1. Co3ZrO5 [P21/m]: r2SCAN+U conventional cell volume 184.3 Å³, number of atoms in the cell 18, volume per atom 10.24 Å³